crystal; symmetry; system; method; remark; result
CaMgGe; Pnma; holes; HSE06 + spin-orbit coupling; -; "highest power factor over relaxation time (with a coefficient of at least 100 microvolt per K, 300 K) 2.5 ×10¹⁰ W/(m K² s); highest power factor over relaxation time (with a coefficient of at least 100 microvolt per K, 900 K) 33 ×10¹⁰ W/(m K² s)"
MgMoTeO6; No. 18; conduction-band electrons; r2SCAN + spin-orbit coupling; -; "highest power factor over relaxation time (300 K) 14 ×10¹⁰ W/(m K² s); highest power factor over relaxation time (600 K) 34 ×10¹⁰ W/(m K² s); highest power factor over relaxation time (900 K) 44 ×10¹⁰ W/(m K² s)"
DyPdSb; P63mc; holes; r2SCAN + spin-orbit coupling; The undoped crystal's own electrons and holes change the coefficient by 10 μV/K or more up to 10²⁰ per cm³ at 300 K, up to 10²⁰ at 600 K and up to 10²⁰ at 900 K, and the second set's often at heavier doping and lower temperature too. Those values, of which some even have their sign reversed, hang on the overlap, and on giving electrons and holes the same relaxation time. In the DFT code and without spin-orbit coupling, HSE06 gives these bands no gap; "highest power factor over relaxation time (300 K) 1.2 ×10¹⁰ W/(m K² s); highest power factor over relaxation time (600 K) 6.0 ×10¹⁰ W/(m K² s); highest power factor over relaxation time (900 K) 14 ×10¹⁰ W/(m K² s)"
BaCuSeF; No. 129; hole transport; HSE06 + spin-orbit coupling; -; highest power factor over relaxation time (with a coefficient of at least 100 microvolt per K, 300 K) 6.3 ×10¹⁰ W/(m K² s)
AgGaTeS; Cc; electrons; HSE06 + spin-orbit coupling; -; "highest power factor over relaxation time (300 K) 1.5 ×10¹⁰ W/(m K² s); highest power factor over relaxation time (600 K) 4.1 ×10¹⁰ W/(m K² s); highest power factor over relaxation time (900 K) 7.2 ×10¹⁰ W/(m K² s)"
SrIrIn4; Pmma; holes; r2SCAN + spin-orbit coupling; The undoped crystal's own electrons and holes change the coefficient by 10 μV/K or more up to 10²¹ per cm³ at 300 K, up to 10²¹ at 600 K and up to 10²¹ at 900 K, and the second set's often at heavier doping and lower temperature too. Those values hang on the overlap, and on giving electrons and holes the same relaxation time. HSE06 gives these bands no gap; "highest power factor over relaxation time (300 K) 0.037 ×10¹⁰ W/(m K² s); highest power factor over relaxation time (600 K) 0.25 ×10¹⁰ W/(m K² s); highest power factor over relaxation time (900 K) 0.67 ×10¹⁰ W/(m K² s)"
Sr2ZnSi2O7; No. 113; conduction-band electrons; HSE06 + spin-orbit coupling; -; "highest power factor over relaxation time (300 K) 2.8 ×10¹⁰ W/(m K² s); highest power factor over relaxation time (600 K) 7.6 ×10¹⁰ W/(m K² s); highest power factor over relaxation time (900 K) 14 ×10¹⁰ W/(m K² s)"
monoclinic AlNbO4; -; conduction-band electrons; r2SCAN + spin-orbit coupling; -; "highest power factor over relaxation time (300 K) 13 ×10¹⁰ W/(m K² s); highest power factor over relaxation time (600 K) 27 ×10¹⁰ W/(m K² s); highest power factor over relaxation time (900 K) 40 ×10¹⁰ W/(m K² s)"
LaYS2F2; No. 99; hole transport; HSE06 + spin-orbit coupling; -; highest power factor over relaxation time (with a coefficient of at least 100 microvolt per K, 300 K) 8.7 ×10¹⁰ W/(m K² s)
SrSi7P10; P1; holes; r2SCAN + spin-orbit coupling; The undoped crystal's own electrons and holes change the coefficient by 10 μV/K or more up to 10¹⁹ per cm³ at 900 K, and the second set's often at heavier doping and lower temperature too. Those values hang on the gap, and on giving electrons and holes the same relaxation time. r2SCAN usually makes a gap too narrow. HSE06 gives these bands a gap of 1.36 eV; "highest power factor over relaxation time (300 K) 9.2 ×10¹⁰ W/(m K² s); highest power factor over relaxation time (600 K) 14 ×10¹⁰ W/(m K² s); highest power factor over relaxation time (900 K) 15 ×10¹⁰ W/(m K² s)"
HgCd3Te4; No. 115; hole transport; r2SCAN + spin-orbit coupling; The undoped crystal's own electrons and holes change the coefficient by 10 μV/K or more up to 10¹⁸ per cm³ at 600 K and up to 10¹⁹ at 900 K, and the second set's often at heavier doping and lower temperature too. Those values, of which some even have their sign reversed, hang on the gap, and on giving electrons and holes the same relaxation time. r2SCAN usually makes a gap too narrow. HSE06 gives these bands a gap of 0.84 eV; "highest power factor over relaxation time (300 K) 5.3 ×10¹⁰ W/(m K² s); highest power factor over relaxation time (600 K) 13 ×10¹⁰ W/(m K² s); highest power factor over relaxation time (900 K) 22 ×10¹⁰ W/(m K² s)"
Zr3Pd4Bi2Sb2; I-42m; electrons; r2SCAN + spin-orbit coupling; The undoped crystal's own electrons and holes change the coefficient by 10 μV/K or more up to 10¹⁸ per cm³ at 600 K and up to 10¹⁹ at 900 K, and the second set's often at heavier doping and lower temperature too. Those values hang on the gap, and on giving electrons and holes the same relaxation time. HSE06 gives these bands a gap of 0.58 eV; highest power factor over relaxation time (with a coefficient of at least 100 microvolt per K, 300 K) 2.6 ×10¹⁰ W/(m K² s)
Sr2PtO3; No. 71; hole transport; HSE06 + spin-orbit coupling; -; "highest power factor over relaxation time (300 K) 36 ×10¹⁰ W/(m K² s); highest power factor over relaxation time (600 K) 55 ×10¹⁰ W/(m K² s); highest power factor over relaxation time (900 K) 66 ×10¹⁰ W/(m K² s)"
InGa3As4; P-43m; electrons; HSE06 + spin-orbit coupling; -; highest power factor over relaxation time (with a coefficient of at least 100 microvolt per K, 600 K) 2.5 ×10¹⁰ W/(m K² s)
ZrTi2N4; No. 63; hole transport; HSE06 + spin-orbit coupling; -; "highest power factor over relaxation time (300 K) 2.9 ×10¹⁰ W/(m K² s); highest power factor over relaxation time (600 K) 11 ×10¹⁰ W/(m K² s); highest power factor over relaxation time (900 K) 22 ×10¹⁰ W/(m K² s)"
AuAsO3; No. 12; hole transport; HSE06 + spin-orbit coupling; -; "highest power factor over relaxation time (300 K) 4.1 ×10¹⁰ W/(m K² s); highest power factor over relaxation time (600 K) 11 ×10¹⁰ W/(m K² s); highest power factor over relaxation time (900 K) 20 ×10¹⁰ W/(m K² s)"
BaAu2F8; No. 82; hole transport; HSE06 + spin-orbit coupling; The holes are so heavy that they may hop rather than move in bands, which the calculation assumes; "highest power factor over relaxation time (300 K) 1.7 ×10¹⁰ W/(m K² s); highest power factor over relaxation time (600 K) 1.4 ×10¹⁰ W/(m K² s); highest power factor over relaxation time (900 K) 1.2 ×10¹⁰ W/(m K² s)"
YMgInS4; No. 74; conduction-band electrons; HSE06 + spin-orbit coupling; -; "highest power factor over relaxation time (300 K) 1.9 ×10¹⁰ W/(m K² s); highest power factor over relaxation time (600 K) 5.1 ×10¹⁰ W/(m K² s); highest power factor over relaxation time (900 K) 9.2 ×10¹⁰ W/(m K² s)"
AgScSnS4; Imma; holes; HSE06 + spin-orbit coupling; -; highest power factor over relaxation time (with a coefficient of at least 100 microvolt per K, 300 K) 12 ×10¹⁰ W/(m K² s)
La2PtO4; No. 64; hole transport; HSE06 + spin-orbit coupling; -; "highest power factor over relaxation time (300 K) 20 ×10¹⁰ W/(m K² s); highest power factor over relaxation time (600 K) 45 ×10¹⁰ W/(m K² s); highest power factor over relaxation time (900 K) 57 ×10¹⁰ W/(m K² s)"
BaCu2SnS4; No. 152; hole transport; HSE06 + spin-orbit coupling; -; "highest power factor over relaxation time (300 K) 5.2 ×10¹⁰ W/(m K² s); highest power factor over relaxation time (600 K) 13 ×10¹⁰ W/(m K² s); highest power factor over relaxation time (900 K) 20 ×10¹⁰ W/(m K² s)"
carlfriesite (CaTe3O8); -; conduction-band electrons; HSE06 + spin-orbit coupling; -; highest power factor over relaxation time (with a coefficient of at least 100 microvolt per K, 300 K) 14 ×10¹⁰ W/(m K² s)
BaSrAg2S2F2; No. 99; hole transport; r2SCAN + spin-orbit coupling; -; "highest power factor over relaxation time (300 K) 15 ×10¹⁰ W/(m K² s); highest power factor over relaxation time (600 K) 26 ×10¹⁰ W/(m K² s); highest power factor over relaxation time (900 K) 33 ×10¹⁰ W/(m K² s)"
TiFe; Pm-3m; holes; r2SCAN + spin-orbit coupling; The undoped crystal's own electrons and holes change the coefficient by 10 μV/K or more up to 10²¹ per cm³ at 300 K, up to 10²¹ at 600 K and up to 10²¹ at 900 K, and the second set's often at heavier doping and lower temperature too. Those values hang on the overlap, and on giving electrons and holes the same relaxation time. HSE06 gives these bands no gap; "highest power factor over relaxation time (300 K) 0.67 ×10¹⁰ W/(m K² s); highest power factor over relaxation time (600 K) 2.7 ×10¹⁰ W/(m K² s); highest power factor over relaxation time (900 K) 5.8 ×10¹⁰ W/(m K² s)"
KLaSi(CN2)4; P21212; electrons; r2SCAN + spin-orbit coupling; -; "highest power factor over relaxation time (300 K) 9.3 ×10¹⁰ W/(m K² s); highest power factor over relaxation time (600 K) 8.0 ×10¹⁰ W/(m K² s); highest power factor over relaxation time (900 K) 6.6 ×10¹⁰ W/(m K² s)"
PbC10N2H8Br2; No. 12; hole transport; HSE06 + spin-orbit coupling; -; "highest power factor over relaxation time (600 K) 14 ×10¹⁰ W/(m K² s); highest power factor over relaxation time (900 K) 13 ×10¹⁰ W/(m K² s)"
β-Ag2CdI4; No. 121; conduction-band electrons; r2SCAN + spin-orbit coupling; -; "highest power factor over relaxation time (300 K) 2.0 ×10¹⁰ W/(m K² s); highest power factor over relaxation time (600 K) 5.5 ×10¹⁰ W/(m K² s); highest power factor over relaxation time (900 K) 9.7 ×10¹⁰ W/(m K² s)"
Ag2InF5; No. 63; hole transport; r2SCAN + spin-orbit coupling; "The undoped crystal's own electrons and holes change the coefficient by 10 μV/K or more up to 10¹⁸ per cm³ at 900 K, and the second set's often at heavier doping and lower temperature too. Those values hang on the gap, and on giving electrons and holes the same relaxation time. r2SCAN usually makes a gap too narrow. HSE06 gives these bands a gap of 2.95 eV; The holes are so heavy that they may hop rather than move in bands, which the calculation assumes"; "highest power factor over relaxation time (300 K) 11 ×10¹⁰ W/(m K² s); highest power factor over relaxation time (600 K) 11 ×10¹⁰ W/(m K² s); highest power factor over relaxation time (900 K) 11 ×10¹⁰ W/(m K² s)"
SiP; R-3m; electrons; r2SCAN + spin-orbit coupling; The undoped crystal's own electrons and holes change the coefficient by 10 μV/K or more up to 10¹⁸ per cm³ at 600 K and up to 10¹⁹ at 900 K, and the second set's often at heavier doping and lower temperature too. Those values hang on the gap, and on giving electrons and holes the same relaxation time. r2SCAN usually makes a gap too narrow. HSE06 gives these bands a gap of 1.09 eV; "highest power factor over relaxation time (300 K) 31 ×10¹⁰ W/(m K² s); highest power factor over relaxation time (600 K) 95 ×10¹⁰ W/(m K² s); highest power factor over relaxation time (900 K) 160 ×10¹⁰ W/(m K² s)"
Pb2ZrTiO6; No. 160; conduction-band electrons; HSE06 + spin-orbit coupling; -; "highest power factor over relaxation time (300 K) 13 ×10¹⁰ W/(m K² s); highest power factor over relaxation time (600 K) 38 ×10¹⁰ W/(m K² s); highest power factor over relaxation time (900 K) 60 ×10¹⁰ W/(m K² s)"
SmAgPb; No. 186; conduction-band electrons; HSE; -; "highest power factor over relaxation time (300 K) 2.0 ×10¹⁰ W/(m K² s); highest power factor over relaxation time (600 K) 7.5 ×10¹⁰ W/(m K² s); highest power factor over relaxation time (900 K) 13 ×10¹⁰ W/(m K² s)"
BaPt(PO4)2; No. 12; conduction-band electrons; HSE06 + spin-orbit coupling; -; "highest power factor over relaxation time (300 K) 21 ×10¹⁰ W/(m K² s); highest power factor over relaxation time (600 K) 33 ×10¹⁰ W/(m K² s); highest power factor over relaxation time (900 K) 39 ×10¹⁰ W/(m K² s)"